Within SG4, tetragonal TiNi2Al5 (I4/mmm) (remark: without LO-TO splitting) is found to have an ω_max(Γ) of 370 cm^-1.
Within r2SCAN, BaPdV2O8 (P-3) (remark: without LO-TO splitting) is found to have an ω_max(Γ) of 943 cm^-1.